Calculated properties

SnGe2O4 (P42/mbc) by r2SCAN -> DOS effective mass md* of the conduction band 0.43 m0, effective density of states in the conduction band at 300 K 7e+18 cm^-3, CB1–CB2 separation 0.86 eV, valence-band hole effective mass 1.4 m0, density of states effective mass of holes 3.2 m0, valence-band effective DOS at 300 K 1.5e+20 cm^-3
tetragonal Co3Fe2 (I4/mmm) by r2SCAN -> ε″ (interband, 0.5 eV) 24, ε″ (interband, 0.75 eV) 16, ε″ (interband, 1 eV) 24, ε″ (interband, 1.25 eV) 21, ε″ (interband, 1.5 eV) 15, ε″ (interband, 2 eV) 15